First-principles data

According to r2SCAN+rVV10, the (010) surface of ZrS3 (Cmcm) (ending in 2 S over Zr, from the bulk band edges) has a surface IP of 6.12 eV. At the DFT-r2SCAN level, La migration by the interstitial mechanism in C (Fd-3m) (diamond-cubic, charge +3) (remark: In r2SCAN, with 2 unpaired electrons, a form that isn't compact lies up to 1.6 eV below the one that the barrier counts from) shows a migration barrier for 3D percolation of 3.01 eV. At the DFT-r2SCAN level, BaPd2PtGa4 (R-3m) shows an imaginary part of the interband dielectric function at 0.5 eV of 35, an imaginary part of the interband dielectric function at 0.75 eV of 44, an imaginary part of the interband dielectric function at 1 eV of 32, an imaginary part of the interband dielectric function at 1.25 eV of 23, an imaginary part of the interband dielectric function at 1.5 eV of 18 and an imaginary part of the interband dielectric function at 2 eV of 14. According to DFT-PBEsol, elpasolite Cs2AgBiBr6 (at 4.5 GPa) has an electron effective mass m* of 0.27 m₀. At the DFT-HSE06 level, Y6IrCl10 (P-1) shows a calculated Eg^dir of 0.51 eV. At the SevenNet-l3i5 (machine-learned potential) level, LaCoAl4Ge2 (R-3m) shows a formation energy from the elements of -0.51 eV per atom. At the DFT-r2SCAN level, CoRh9Pt2 (P4/mmm) shows an orbital-resolved DOS at EF for Co 3d (eV⁻¹ per Co atom) of 0.72, an orbital-resolved DOS at EF for Rh 4d (eV⁻¹ per Rh atom) of 1.22 and an orbital-resolved DOS at EF for Pt 5d (eV⁻¹ per Pt atom) of 0.94. According to r2SCAN+rVV10, cubic CdTe (100) covered by cubic BaS (100) has a work of interfacial separation of 0.597 J/m2, a closest atomic contact across the interface of 2.58 Å and a potential step due to the interface dipole of -1.55 eV.